| formula | space group | theory | remark | highest zone-center phonon [cm-1] |
|---|---|---|---|---|
| AsSc$_{4}$Se$_{3}$ | I4/mmm | hybrid DFT (HSE06) | without LO-TO splitting | 276 |